First-principles data

crystal	space group	theory	result
Li2TlAsI6	R-3	HSE06	unit cell volume (hexagonal axes, 30 atoms) 1150 Å³
ZnNa$_4$As$_2$	R-3m	PBEsol	unit cell volume (hexagonal axes) 559.1 Å³; number of atoms in the cell 21